DFT results

rigid-ion Morse (force field) run on TiO₂-II finished: unit-cell volume = 124.9 Å³, number of formula units Z = 4
vdW-DF run on HfTaAl in P6₃/mmc, no. 194 finished: unit cell volume = 113.4 Å³, number of formula units Z = 2
HSE06 run on Zn₄Te₃O in P4̄3m, no. 215 finished: cell volume = 189.9 Å³, number of formula units Z = 1, volume per atom = 23.73 Å³
r2SCAN run on AuCu₃ in I4/mmm, no. 139 finished: cell volume V = 104.6 Å³, number of formula units Z = 2
rSCAN run on VZrCN in R3m, no. 160 finished: unit-cell volume (hexagonal axes) = 127.1 Å³, number of formula units Z = 3
r²SCAN+rVV10 run on NaCaLuH₆ in P6̄, no. 174 finished: unit cell volume (9 atoms) = 95.68 Å³, volume per atom = 10.63 Å³
r²SCAN+D4 run on BSe in R3m, no. 160 finished: unit cell volume (hexagonal axes) = 196.3 Å³, number of atoms in the cell = 12
r2SCAN run on Sn in C2/m, no. 12 finished: unit-cell volume (16 atoms) = 589.1 Å³, volume per atom = 36.82 Å³
MACE-MPA-0+D3(BJ) (machine-learned potential) run on CsRbCdMg₂O₄ in Cm, no. 8 finished: unit-cell volume (Z = 2) = 305.5 Å³, volume per atom = 16.97 Å³
r2SCAN run on Pb₂HfTiO₆ in Fm3̄m, no. 225 finished: unit cell volume = 523.7 Å³, number of atoms in the cell = 40, volume per atom = 13.09 Å³
r2SCAN run on NaGaS2 in I-42d finished: conventional cell volume = 364.1 Å³, number of formula units Z = 4
r2SCAN run on LaNiGe2 in Cmcm finished: unit-cell volume (Z = 4) = 309.3 Å³
r2SCAN run on Rh₃Te₈ in R3̄, no. 148 finished: cell volume (hexagonal axes) = 826.3 Å³, number of atoms in the cell = 33, volume per atom = 25.04 Å³
r2SCAN run on Hf₂NbOs₄Ga in P4/mmm, no. 123 finished: cell volume V (Z = 1) = 128.2 Å³, volume per atom = 16.03 Å³
MACE-MPA-0 (machine-learned potential) run on Nb₁₁Os in Immm, no. 71 finished: conventional cell volume (24 atoms) = 426.0 Å³
r2SCAN run on CaSnO2 in Pmmn finished: conventional cell volume = 150.4 Å³, number of atoms in the cell = 8
r2SCAN run on TiVN in P4/nmm, no. 129 finished: unit cell volume = 65.86 Å³, number of formula units Z = 2, volume per atom = 10.98 Å³
HSE06 run on MoWRh₆Al₄ in I4/mmm, no. 139 finished: cell volume V = 323.0 Å³, number of formula units Z = 2
PET-MAD-S 1.6 (machine-learned potential) run on Nb₃Mo₄ in C2/m, no. 12 finished: volume of the conventional unit cell (14 atoms) = 234.2 Å³, volume per atom = 16.73 Å³
PBEsol run on Zr₄C₃N in Pm3̄m, no. 221 finished: unit cell volume = 100.1 Å³, number of formula units Z = 1, volume per atom = 12.51 Å³
r2SCAN run on CaMnO₂Cl in C2/m, no. 12 finished: unit-cell volume = 322.0 Å³, number of atoms in the cell = 20, volume per atom = 16.10 Å³
r2SCAN run on CdP₄ in P2₁/c, no. 14 finished: unit cell volume (Z = 2) = 206.9 Å³
PET-MAD-S 1.6 (machine-learned potential) run on ZnSnSSe in P4/mmm finished: unit cell volume (Z = 1) = 86.92 Å³, volume per atom = 21.73 Å³
r2SCAN run on V₃NbN₄ in Pm3̄m, no. 221 finished: unit cell volume (8 atoms) = 73.95 Å³